Computed values

DFT (r2SCAN) predicts that Hf<sub>2</sub>Ti<sub>3</sub>Ge<sub>4</sub> (space group P2<sub>1</sub>/c) has a Drude plasma frequency of 2.67 eV, a square root of the mean-square Fermi velocity of 2.75 ×10⁵ m/s, a ρλ of 20.0 ×10⁻¹⁶ Ω m², an ω<sub>p</sub>,min of 2.35 eV, a plasma frequency along the direction where it is highest of 2.95 eV and a ρλ along the most favorable axis of 16.7 ×10⁻¹⁶ Ω m².